Computed values

When Ti2P in P-62m is calculated with LDA, the average DOS within approximately ±0.2 eV of the Fermi level is 1.024 states/eV per atom.

We ran PBEsol on Zr2Ti2AsSb in I4mm and found that its average DOS within approximately ±0.2 eV of the Fermi level is 0.590 states/eV per atom, its Voigt–Reuss–Hill shear modulus is 63.70 GPa, its Hill-averaged Young's modulus is 165.4 GPa, its elastic tensor component C11 is 189.6 GPa, its elastic tensor component C12 is 117.6 GPa and its elastic tensor component C13 is 93.36 GPa.

We ran HSE06 on AuNi5 in C2/m (at 16 GPa) and found that its average DOS within approximately ±0.2 eV of the Fermi level is 0.249 states/eV per atom, its spin polarization near the Fermi level is -22.22 % and its maximum local spin moment is 1.105 μB.

When PdSiTe in F-43m (on the lattice of PdGeTe) is calculated with AM05, the average DOS within approximately ±0.2 eV of the Fermi level is 0.232 states/eV per atom and the average band velocity magnitude at EF is 4.792 10⁵ m/s.

When Hf2IrRhFe2Ga2 in P-4m2 is calculated with r2SCAN, the average DOS within approximately ±0.2 eV of the Fermi level is 0.114 states/eV per atom.

We ran PBEsol on an YScIrZn(110) slab in F-43m (4.7 Å film) and found that its average DOS within approximately ±0.2 eV of the Fermi level is 1.064 states/eV per atom.

When TaMnPd6 in P-6m2 is calculated with PBEsol, the average DOS within approximately ±0.2 eV of the Fermi level is 0.274 states/eV per atom, the spin polarization near the Fermi level is 28.68 % and the maximum local spin moment is 3.956 μB.

We ran r2SCAN on Sn3Ge3C2 in R3m and found that its average DOS within approximately ±0.2 eV of the Fermi level is 0.301 states/eV per atom.

When CaMgSb in I4/mmm is calculated with WC, the average DOS within approximately ±0.2 eV of the Fermi level is 0.251 states/eV per atom.

When Pd5In in Cmmm is calculated with r2SCAN, the average DOS within approximately ±0.2 eV of the Fermi level is 0.816 states/eV per atom.

When Y3PtZn2 in P4/mmm is calculated with BLYP, the average DOS within approximately ±0.2 eV of the Fermi level is 0.667 states/eV per atom.

When HfZrTa2Si2 in Cm is calculated with PBEsol, the average DOS within approximately ±0.2 eV of the Fermi level is 0.541 states/eV per atom, the Voigt–Reuss–Hill shear modulus is 121.1 GPa, the Hill-averaged Young's modulus is 296.9 GPa, the orientationally averaged unscreened plasma frequency is 3.968 eV, the orientation-averaged ρλ product is 13.91 10⁻¹⁶ Ω m² and the polycrystalline Poisson's ratio ν (Hill average) is 0.226.